Calculated properties

With r²SCAN, we obtain for Al15GaCu4La5 [No. 79] a ΔHf of -0.52 eV atom⁻¹.

Calculations on AgSr2As [No. 225] with PBEsol yield a longitudinal wave velocity of the polycrystalline aggregate of 3.801 km s⁻¹, a shear sound speed (polycrystalline) of 2.245 km s⁻¹ and a Debye temperature from elastic constants of 246.7 K.

With r²SCAN, we obtain for the (111) Sn3ZrO8 surface [No. 113] (remark: may be polar) a surface energy σ of 1.53 J/m2.

With r²SCAN, we obtain for Sc3AlN4 [Cmc21] a crystallographic density Dx of 4.06 g cm⁻³, an energy above the convex hull of competing phases of 52 meV/atom and a cohesive energy of the solid of 6.34 eV atom⁻¹.

Calculations on Ti2ScN [R-3m] with optB88-vdW yield a calculated band-gap energy of 0.00 eV.

Calculations on the (11-20) surface of BaSrPd2P2 [P-3m1] (8.3 Å film) with mBEEF (remark: doubtful: it includes the strain energy of another functional's geometry) yield a surface energy σ of 0.87 J/m2.

With r²SCAN, we obtain for GaCaF5 [No. 15] an average atomic basin volume of calcium from Bader analysis of 11.7 Å3, an average atomic basin volume of gallium from Bader analysis of 6.5 Å3 and an average atomic basin volume of fluorine from Bader analysis of 15.8 Å3.

With r2SCAN+U, we obtain for Ru2CoSr6O12 [No. 12] (temperature: 600 K) a cubic-to-harmonic force ratio in percent at classical thermal displacements of 22 and a 4ph percentage of the scattering rate of heat-carrying modes of 23.